Calculated properties

Formula & Symmetry & Functional & Vibrational Helmholtz energy A$_{vib}$ at 50 K [meV per atom] & Vibrational Helmholtz energy A$_{vib}$ at 100 K [meV per atom] & Vibrational Helmholtz energy A$_{vib}$ at 200 K [meV per atom] & Vibrational Helmholtz energy A$_{vib}$ at 298 K [meV per atom] & Vibrational Helmholtz energy A$_{vib}$ at 600 K [meV per atom] & Vibrational Helmholtz energy A$_{vib}$ at 1000 K [meV per atom] \\
\hline
Ir$_{4}$Ca$_{3}$Ge$_{4}$ & I$\bar{4}$3m & r²SCAN & 28 & 24 & 2 & -30 & -172 & -420 \\
SnBi$_{2}$Se$_{4}$ & R$\bar{3}$m & r2SCAN+rVV10 & 17 & 9 & -21 & -64 & -238 & -529 \\
DyNbO4 & C2/c & r²SCAN & 67 & 66 & 57 & 40 & -47 & -218 \\
pentaniobium trisilicide (Nb$_{5}$Si$_{3}$) & I4/mcm & r²SCAN & 47 & 45 & 34 & 14 & -88 & -282 \\
PtCdCl$_{6}$ & P$\bar{3}$1c & r2SCAN+rVV10 & 33 & 29 & 9 & -22 & -158 & -396 \\
Al$_{3}$FeZn$_{2}$O$_{8}$ & R$\bar{3}$m & r2SCAN+U & 79 & 78 & 73 & 62 & -7 & -152 \\
Cs4Au2BiSb & Amm2 & r2SCAN+rVV10 & 8 & -6 & -50 & -105 & -321 & -668 \\
molybdenum trichloride oxide (MoOCl$_{3}$) & P2$_{1}$/c & r2SCAN+U+rVV10 & 45 & 40 & 22 & -6 & -132 & -357 \\
La$_{3}$O$_{3}$S & R$\bar{3}$ & r²SCAN & 43 & 40 & 26 & 2 & -112 & -322 \\
FeB-type MnB & Pnma & r²SCAN & 81 & 81 & 76 & 65 & 0.0 & -141 \\
GdTiGe & I4/mmm & r²SCAN & 28 & 24 & 4 & -27 & -166 & -410 \\
LaSrAsSe & R3m & r2SCAN+rVV10 & 22 & 17 & -8 & -44 & -198 & -463 \\
zinc platinocyanide (ZnPt(CN)$_{4}$) & P4$_{2}$/mcm & r²SCAN & 103 & 100 & 87 & 67 & -27 & -201 \\
LaMg2Ni & Cmcm & r²SCAN & 28 & 23 & 2 & -31 & -173 & -422 \\
Li$_{2}$CsBS$_{3}$ & Pnma & r²SCAN & 53 & 49 & 31 & 6 & -111 & -322 \\
MoTi$_{2}$Ba$_{3}$O$_{9}$ & C2/m & r2SCAN+U & 57 & 55 & 45 & 26 & -69 & -251 \\
potassium metaplumbate (K$_{2}$PbO$_{3}$) & P6$_{3}$/mcm & r²SCAN & 45 & 43 & 29 & 6 & -106 & -311 \\
Sr6MnN5 & P63/mcm & r²SCAN & 44 & 40 & 24 & -1 & -120 & -336 \\
Sn$_{2}$NiLa & Cmcm & r²SCAN & 23 & 17 & -8 & -44 & -199 & -465 \\
Ba$_{3}$Ge$_{2}$B$_{6}$O$_{16}$ & P$\bar{1}$ & r²SCAN & 99 & 97 & 89 & 76 & 4 & -140 \\
TmCuSi & P63/mmc & r²SCAN & 33 & 28 & 9 & -21 & -155 & -393 \\
Sr2VO4Cl & Pbcm & r²SCAN & 58 & 56 & 42 & 20 & -85 & -279 \\
NiAc$_{2}$O$_{4}$ & I4/mmm & r2SCAN+U & 47 & 44 & 29 & 5 & -108 & -316 \\
CdHg$_{2}$Se$_{3}$ & Cc & r2SCAN+rVV10 & 17 & 7 & -27 & -73 & -257 & -561 \\
Pd7Cu & Fm-3m & r²SCAN & 26 & 22 & 1 & -31 & -173 & -421 \\
LaTeO$_{4}$F & C2/m & r²SCAN & 57 & 54 & 39 & 15 & -95 & -296 \\
Na$_{2}$BO$_{3}$H & Pnma & r²SCAN & 115 & 113 & 105 & 90 & 14 & -134 \\
Heusler AlTaNi$_{2}$ & - & r²SCAN & 32 & 28 & 9 & -21 & -154 & -390 \\
Mg$_{2}$Sr$_{2}$P$_{3}$ & C2/m & r²SCAN & 37 & 35 & 19 & -7 & -127 & -346 \\
D03 CoFe$_{3}$ & - & r²SCAN & 43 & 42 & 31 & 10 & -94 & -291 \\
Cd$_{2}$TeS & P$\bar{4}$m2 & r2SCAN+rVV10 & 23 & 16 & -11 & -50 & -212 & -486 \\
copper selenophosphate (Cu$_{3}$PSe$_{4}$) & I$\bar{4}$2m & r²SCAN & 29 & 24 & 3 & -29 & -171 & -419 \\